{"compound": "cubic Na₃PS₄", "method": "r²SCAN+rVV10", "total magnetic moment per formula unit [μB]": 0.00}
{"compound": "Cr3IrN", "space_group": "Pm-3m", "method": "PBEsol", "total magnetic moment per formula unit [μB]": 0.00}